When orthorhombic C8H10 (space group Pbca, #61) (ε_biax = -3% in the (100) plane) is calculated with SG4, the calculated energy band gap is 5.6 eV.
We ran r2SCAN with HSE06 band edges on the oxygen self-interstitial in rhombohedral ordered In1.5Al0.5O3 (space group R-3, #148) (remark: further charges may be stable) and found that its (+/0) CTL above the VBM is 1.04 eV, its (+/0) CTL below the CBM is 2.29 eV, its (0/2-) CTL above the VBM is 3.04 eV and its (0/2-) CTL below the CBM is 0.29 eV.
We ran r2SCAN+rVV10 with HSE06 band edges on nitrogen substituting for tellurium in tetragonal ordered Hg0.5Zn0.5Te (space group P-4m2, #115) and found that its (0/-) CTL above the VBM is 0.02 eV and its (0/-) CTL below the CBM is 0.95 eV.
We ran PET-OMat-S (machine-learned potential) on rhombohedral La3Cu7Pd2 (space group R-3m, #166) and found that its cell volume per atom is 18 Å^3/atom.
We ran GGA-PBEsol on CaAuAs (space group P-6m2) and found that its wavenumber of the lowest-lying optical phonon at the Brillouin zone centre (negative if imaginary) is 21.25 cm^-1.
We ran r2SCAN+rVV10 shifted to the HSE06 gap on CaSb2Te4 (space group R-3m) and found that its real part of the refractive index at 589 nm with the electric field perpendicular to c is 4.92 and its real part of the refractive index for E ∥ c at 589 nm is 5.25.
When trigonal GaAl5N3As3 (space group P3m1, #156) is calculated with r2SCAN meta-GGA, the cell volume per atom is 16 Å^3/atom.
We ran r2SCAN meta-GGA on tetragonal Ca2PdZn3Al4 (space group P-4m2, #115) and found that its absolute value of the nuclear quadrupole coupling constant of palladium is 30.0 MHz and its highest ν_NQR(Pd) is 9.01 MHz.
We ran GGA-PBEsol on W2MnPtNi2 (space group P4mm) (-0.8% biaxial strain in the (100) plane) and found that its cell parameter along the c axis is 11.14 Å, its D_calc is 15.62 g/cm³, its mean nearest-neighbour (NN) spacing is 2.598 Å, its shortest Ni–neighbor distance in the first coordination shell is 2.582 Å, its maximum distance from Ni to its first-shell neighbors is 2.666 Å and its lattice strain perpendicular to the (100) planes is 0.572 %.
When trigonal AgCoRuF6 (space group P-31c, #163) is calculated with r2SCAN+U, the occupation n_2p per F atom is 5.6 and the DOS-weighted average of E − E_VBM over occupied F 2p states is -5.59 eV.
We ran GGA-PBEsol on tetragonal Sc2Cu2Sn (space group P4/mbm, #127) and found that its optical reflectivity at a wavelength of 589 nm is 54.37 %, its real part of the complex refractive index at 589 nm is 3.442, its extinction coefficient at 589 nm is 3.231, its real part of the complex refractive index at 193 nm is 1.452 and its extinction coefficient at 193 nm is 2.427.
We ran GGA-PBEsol on tetragonal CuIn2AsSe2 (space group I-4m2, #119) (ε_biax = +3% in the (001) plane) and found that its wavenumber of the lowest-lying optical phonon at the Brillouin zone centre (negative if imaginary) is 36.39 cm^-1.
We ran r2SCAN meta-GGA on tetragonal Ni7GaAs2 (space group I4/mmm, #139) and found that its occupation n_3d per Ni atom is 8.9, its centroid of the occupied Ni 3d PDOS (EF = 0) is -2.04 eV, its occupation n_4s per Ga atom is 1.3, its centroid of the occupied Ga 4s PDOS (EF = 0) is -7.75 eV, its occupation n_4p per Ga atom is 2.6 and its centroid of the occupied Ga 4p PDOS (EF = 0) is -4.16 eV.
When YPd2Si (space group Pnma) is calculated with r2SCAN meta-GGA, the relative increase in electrical resistivity with temperature at 300 K is 0.36 % per K, the ρ(77 K) is 11 uOhm cm, the 300 K resistivity of a 8 nm line along the most conductive of the three axes is 67 uOhm cm, the 300 K current-weighted mean free path of conduction electrons is 5.3 nm, the Drude relaxation time at 300 K is 13 fs and the electronic thermal conductivity from the Wiedemann–Franz law at 300 K is 11 W/m-K.
We ran r2SCAN+U on orthorhombic Mn2SiO5 (space group Pnnm, #58) and found that its average QTAIM atomic volume of Mn is 8.6 Å^3, its average QTAIM atomic volume of Si is 2.8 Å^3 and its average QTAIM atomic volume of O is 14.6 Å^3.
We ran r2SCAN meta-GGA on rhombohedral LaPt5Sb (space group R-3, #148) and found that its occupation n_5d per La atom is 2.1, its centroid of the occupied La 5d PDOS (EF = 0) is -3.34 eV, its occupation n_4f per La atom is 0.2, its centroid of the occupied La 4f PDOS (EF = 0) is -2.07 eV, its occupation n_5d per Pt atom is 9.0 and its centroid of the occupied Pt 5d PDOS (EF = 0) is -3.21 eV.
When r-boron nitride (space group R3m, #160) (at 4.5 GPa) is calculated with HSE06+BSE, the lowest direct exciton binding energy is 0.735 eV, the EX (lowest bright state) is 5.329 eV and the refractive index at 589 nm including excitonic effects is 2.255. Experimentally, BN (hBN, P63/mmc) at ambient pressure has an exciton binding energy of 149 meV (single crystal, optical absorption and cathodoluminescence). Experimentally, BN (phase not stated) at ambient pressure has a refractive index of 2.14 (ceramic, at 1e+06 nm, at 300 GHz, partly sample-dependent).
We ran r2SCAN+rVV10 on RbCdRuCl6 (space group C2) and found that its Vzz at the Cd nucleus is 3.01 ×10²¹ V/m², its η of the EFG at Cd is 0.44, its Vzz at the Ru nucleus is 17.5 ×10²¹ V/m², its η of the EFG at Ru is 0.28, its absolute value of the nuclear quadrupole coupling constant of ruthenium is 194 MHz and its highest ν_NQR(Ru) is 57.5 MHz.
When hexagonal La3FeWO6S3 (space group P6_3/m, #176) is calculated with r2SCAN shifted to the HSE06 gap, the calculated absorption edge offset above Eg is 0.04 eV, the optical absorption edge at 10 μm⁻¹ (direct transitions only) is 2.08 eV and the ideal solar cell efficiency for a 0.5 μm thick absorber with direct absorption only is 20.5 %.
When triclinic Mn13Ge2 (space group P-1, #2) is calculated with r2SCAN+rVV10, the shear modulus G is 40 GPa and the Young's modulus (Y) is 103 GPa.
We ran r2SCAN meta-GGA on a neutral gold-on-magnesium antisite (site 1 of 2) in orthorhombic Mg2Au (space group Pnma, #62) (24-atom cell, Au-rich growth conditions) and found that its E_f is -0.9 eV.
We ran Stillinger-Weber (force field) on monoclinic Zn6TeS4Se (space group Cm, #8) and found that its wavenumber of the lowest-lying optical phonon at the Brillouin zone centre (negative if imaginary) is 88.16 cm^-1.
When the (001) surface of monoclinic ordered In0.5Ga0.5S (space group C2/c, #15) (11.9 Å thick) is calculated with r2SCAN meta-GGA, the mean nearest-neighbour (NN) spacing is 2.400 Å, the vertical distance between the film's topmost and bottommost nuclei is 10.64 Å and the shortest interatomic distance is 2.140 Å.
When HgCdSe2 (space group R3m) is calculated with PET-OMat-S (machine-learned potential), the wavenumber of the lowest-lying optical phonon at the Brillouin zone centre (negative if imaginary) is 20.50 cm^-1.